DFT-r2SCAN gives monoclinic Y₃Ru₂Ge₄ in #12 an elastic tensor component C46 of 8.6 GPa.